DFT results

According to r2SCAN, FeCoGe4 (iron cobalt germanide) (#129) has a cell volume V (Z = 2) of 189.8 Å³.
According to HSE06+D3, AgGaP2Se6 (#163) has a cell volume V of 479.2 Å³ and a number of formula units Z of 2.
At the r2SCAN level, CoNi3Cu4 intermetallic (#160) shows a conventional cell volume (hexagonal axes) of 264.4 Å³ and a number of formula units Z of 3.
At the MS0 level, chromium(II) sulfide (#194) (remark: not the ground state; doubtful) shows a conventional cell volume (4 atoms) of 62.63 Å³.
At the r2SCAN level, SbSe5 (P2/m) shows a volume of the unit cell (6 atoms) of 152.8 Å³.
At the PBEsol level, WSi3O8 (#5) shows a conventional cell volume (Z = 2) of 393.6 Å³.
According to r2SCAN, K2TiOF4 (P4/mmm) has a cell volume (8 atoms) of 132.9 Å³.
According to MACE-MPA-0 (machine-learned potential), ordered Ga0.5Al0.5P (#26) has a unit cell volume (8 atoms) of 167.4 Å³.
According to r2SCAN, ABW-type CsFeSiO4 has a cell volume (28 atoms) of 485.2 Å³.
At the PBEsol level, Ti8ZnCd intermetallic (#65) (remark: doubtful: it relaxed to a cell whose proportions differ from the given one's by over 8%) shows a conventional cell volume of 331.6 Å³, a number of formula units Z of 2 and a volume per atom of 16.58 Å³.
At the SevenNet-l3i5+D3(BJ) (machine-learned potential) level, HfSnO4 (hafnium tin oxide) (#13) shows a unit cell volume of 168.0 Å³, a number of formula units Z of 2 and a volume per atom of 14.00 Å³.
At the PBEsol level, Ti2InAl3 intermetallic (#65) shows a unit cell volume of 199.7 Å³ and a number of formula units Z of 2.
According to r²SCANh, ZnWN2 (zinc tungsten nitride) (#186) has a unit cell volume of 83.84 Å³ and a number of formula units Z of 2.
At the PBEsol level, TaTiZnGa (I-4m2) shows a cell volume (8 atoms) of 122.0 Å³.
At the vdW-DF2 level, NaBrO3 (P213) shows a cell volume (Z = 4) of 313.8 Å³.
According to PBE, Rb3CrO4 (rubidium chromium oxide) (#121) has a unit cell volume (Z = 2) of 346.2 Å³.
According to PET-OMAD-S (machine-learned potential), ordered SrBr1.5Cl0.5 (#115) has a cell volume (6 atoms) of 187.5 Å³ and a volume per atom of 31.26 Å³.
At the GFN1-xTB (tight binding) level, CoPtNi2Si4 (cobalt platinum nickel silicide) (#6) (remark: doubtful: it relaxed to a cell whose proportions differ from the given one's by over 8%) shows a volume of the unit cell of 111.6 Å³ and a number of atoms in the cell of 8.
At the r2SCAN level, ordered In0.75Ga0.25Sb (#160) shows a volume of the conventional unit cell (hexagonal axes) of 808.0 Å³ and a number of atoms in the cell of 24.
According to SevenNet-l3i5+D3(BJ) (machine-learned potential), ordered W0.5Mo0.5S2 (#12) has a volume of the unit cell (24 atoms) of 418.3 Å³.
According to r2SCAN, osmium monosilicide (#221) has a cell volume of 25.30 Å³ and a number of atoms in the cell of 2.
According to MACE-MPA-0 (machine-learned potential), Mn2CoPdNi4 intermetallic (#47) has a unit cell volume (8 atoms) of 96.90 Å³.
According to LDA, ordered In0.5Ga0.5Te (#23) has a cell volume V of 444.8 Å³ and a number of atoms in the cell of 16.
According to r2SCAN, SrN3F (#11) has a unit-cell volume (Z = 2) of 144.2 Å³ and a volume per atom of 14.42 Å³.
According to PBEsol, LiNbFeGa intermetallic (#216) has a unit-cell volume (16 atoms) of 205.3 Å³.
At the r2SCAN level, Tl5In3Te4 (thallium indium telluride) (#156) shows a cell volume V of 415.7 Å³ and a number of formula units Z of 1.
At the LDA level, Bi5SbSe6 (#156) shows a unit-cell volume (12 atoms) of 340.4 Å³.
According to SG4, ordered Ba1.5Sr0.5GeTe4 (#6) has a cell volume of 497.7 Å³ and a number of atoms in the cell of 14.
At the r²SCAN+rVV10 level, Y2O2Se (I4/mmm) shows a unit-cell volume of 174.2 Å³ and a number of formula units Z of 2.
At the WC level, MgAs4 (magnesium arsenide) (#14) shows a cell volume V of 230.6 Å³, a number of formula units Z of 2 and a volume per atom of 23.06 Å³.
According to PBE, cesium hafnium iodide (#225) has a cell volume V of 1733 Å³, a number of atoms in the cell of 36 and a volume per atom of 48.13 Å³.
At the LDA level, TaZrAl4 intermetallic (#216) shows a conventional cell volume of 384.5 Å³ and a number of formula units Z of 4.